Simulation summary

| formula | symmetry | method | result |
|---|---|---|---|
| Ta3Co | P4/mmm | r²SCAN | computed band gap 0.00 eV |
| SrPaCl6 | R-3 | HSE | computed direct gap Eg^dir 3.38 eV |
| C11H7N5 | Cc | r²SCAN+rVV10 | elastic constant C44 1.8 GPa; elastic constant C55 2.1 GPa; elastic constant C66 4.8 GPa; elastic constant C15 1.0 GPa; elastic constant C25 1.1 GPa; elastic constant C35 0.2 GPa |
| rhombohedral InSe(0001)/cubic CdS(111)A junction | - | r²SCAN+rVV10 with HSE06 band edges | valence-band offset (InSe minus CdS) -0.21 eV; conduction-band offset (InSe minus CdS) -1.20 eV |